First-principles data

When EuSn2Br6 [R-3m] is calculated with r2SCAN+rVV10, the magnetization M is 0.78 Bohr magnetons per atom.